Compound	Space group	Method	Remark	ΔH_mix relative to Ba₅As₃ (P63/mcm) and Ba₅P₃ (P63/mcm) [meV/atom]
ordered Ba₅As₀.₅P₂.₅	Amm2, #38	r²SCAN	doubtful: the cell and its end members may not have kept one structure	1.198